Calculated properties

crystal; symmetry; system; theory; remark; result
Hf2Ba3O5S2; I4/mmm; -; r2SCAN; without LO-TO splitting; highest zone-center phonon 688 cm-1
SnCuPTe; R3m; -; PBEsol; -; lowest optical phonon at the zone centre (negative if imaginary) 41.49 cm⁻¹
AlInMgSe4; I-4; -; LAK; doubtful: it includes the strain energy of another functional's geometry; formation energy -1.04 eV/atom
Np3CdRb2O12; P-1; -; r2SCAN+U; -; magnetic moment 0.06 μB/atom
MoGdO4Cl; C2/m; -; r2SCAN; without LO-TO splitting; highest zone-center phonon 962 cm-1
RuB2/AlN(0001) stack; -; -; r2SCAN; -; interface energy 2.63 J/m²
CaS(100) (Fm-3m) covered by AlAs(100) (F-43m); -; -; r2SCAN+rVV10; -; "work of separation 0.95 J/m²; shortest distance across 2.38 Å; interface dipole 1.99 eV"
Cu4S3; I41/amd; -; PBEsol; -; formation energy -0.05 eV/atom
CeTm2O4; C2/m; -; r2SCAN+U; -; formation energy -3.73 eV/atom
Mg3STe2; Imm2; -; BEEF-vdW; -; computed band gap 2.02 eV
V2YLaO8; I-4m2; 300 K; r2SCAN; -; "frequency below which heat is carried (50%) 61 cm-1; frequency below which heat is carried (90%) 172 cm-1"
CuAu5; P4/mmm; -; PET-OMat-S (machine-learned potential); -; volume 16.9 Å³/atom
WY3B7; Cmcm; V_B^{×} center, Wyckoff position 4c at (0, 0.46, 0.25), B-rich limit; r2SCAN; -; unrelaxed formation energy 2.93 eV
Cu2GdLaO2Te2; P4mm; 155Gd Mössbauer parameters; r2SCAN; -; "isomer shift against a source in SmPd3 (Gd) 0.57 mm/s; quadrupole coupling (Gd) 8.43 mm/s; field gradient Vzz (Gd) 19.2 ×10²¹ V/m²; field gradient's asymmetry (Gd) 0.00"
brannerite-type CdV2O6; C2/m; interstitial Cd; r2SCAN with HSE06 band edges; further charges may be stable; "transition level above valence band (+2/+1) 2.47 eV; transition level below conduction band (+2/+1) 1.22 eV; transition level above valence band (+1/0) 2.73 eV; transition level below conduction band (+1/0) 0.95 eV"
Pr2(HPO3)3·H2O; P2_1/c; Hf_Pr center, defect on 4e at 0.09, 0.21, 0.46, at the chemical potentials of the phases the host would decompose to; r2SCAN with HSE06 band edges; -; formation energy with Fermi level in mid gap 1.18 eV
Ta3YC4; Cmmm; -; r2SCAN; -; formation energy -0.64 eV/atom
C26H26Br2CuN6O2S2; P-1; -; r2SCAN+rVV10; -; "quadrupole coupling size (O) 7.02 MHz; highest NQR line (O) 1.91 MHz; field gradient Vzz (S) -23.1 ×10²¹ V/m²; field gradient's asymmetry (S) 0.78; quadrupole coupling size (S) 38.8 MHz; highest NQR line (S) 21.3 MHz"
In7Pb2; P-31m; -; HSE06; -; lowest optical phonon at the zone centre (negative if imaginary) 27.73 cm⁻¹
Ba3Am2O7; I4/mmm; -; HSE06; -; computed least direct gap 1.84 eV
swedenborgite Be4NaSbO7; -; 300 K; r2SCAN; -; "frequency below which heat is carried (50%) 92 cm-1; frequency below which heat is carried (90%) 409 cm-1"
Cu(111) (Fm-3m) covered by WB2(0001) (P6_3/mmc); -; -; r2SCAN+rVV10; -; "work of separation 4.16 J/m²; shortest distance across 2.52 Å; contact potential 0.03 eV"
F-43m NbRuSb(100) on R-3m CuRhO2(01-12); -; -; r2SCAN+rVV10 with HSE06 band edges; -; "valence offset (film less substrate) 0.77 eV; conduction offset (film less substrate) -0.53 eV"
gamma-Li3PS4; -; -; r2SCAN+rVV10; -; computed least direct gap 3.11 eV
Ba2Rh3IrSn4; P-4m2; -; r2SCAN; -; states at the Fermi level 0.60 per eV per atom
InLaCs2Br6; P2_1/c; -; r2SCAN+rVV10; -; "mean Bader basin volume (Cs) 40.1 Å³; mean Bader basin volume (La) 21.6 Å³; mean Bader basin volume (In) 30.4 Å³; mean Bader basin volume (Br) 43.8 Å³"
RhNiNb6; Pm-3; -; r2SCAN; -; "electrons per atom (filled shells, Nb 4d) 4.2; band centre from the Fermi level (filled shells, Nb 4d) -2.22 eV; electrons per atom (filled shells, Ni 3d) 8.7; band centre from the Fermi level (filled shells, Ni 3d) -2.10 eV; electrons per atom (filled shells, Rh 4d) 8.1; band centre from the Fermi level (filled shells, Rh 4d) -3.32 eV"
CdCl2-type NiI2; -; 600 K; r2SCAN+U+rVV10; -; "lattice thermal conductivity 2.0 W/(m K); isotopically pure lattice thermal conductivity 2.0 W/(m K); lattice thermal conductivity in 100 nm grains 1.8 W/(m K); lattice thermal diffusivity 1.5 mm²/s; isochoric heat capacity 1.38 MJ/(m³ K); heat capacity weighted anharmonic linewidth percent of frequency 4.7"
Ba2LaCu5S6; C2/m; -; r2SCAN; -; "rms displacement at 298 K (Ba, a) 0.102 Å; rms displacement at 298 K (Ba, b) 0.087 Å; rms displacement at 298 K (Ba, c) 0.118 Å; rms displacement at 298 K (La, a) 0.092 Å; rms displacement at 298 K (La, b) 0.076 Å; rms displacement at 298 K (La, c) 0.083 Å"
Pt4Ni4Co5; I4/m; -; r2SCAN; -; "states at Fermi level with spin-orbit coupling 0.89 per eV per atom; cohesive energy with spin-orbit coupling 4.85 eV/atom"
PtRhScLi; F-43m; constrained to the MgScRhPt lattice; vdW-DF-C09; -; "density of states within about 0.2 eV of the Fermi level 0.328 states/eV per atom; mean Fermi velocity 7.743 10⁵ m/s"
K2NiAs2; Cmcm; at 300 K; r2SCAN+rVV10; -; "frequency below which heat is carried in 100 nm grains (50%) 40 cm-1; frequency below which heat is carried in 100 nm grains (90%) 142 cm-1"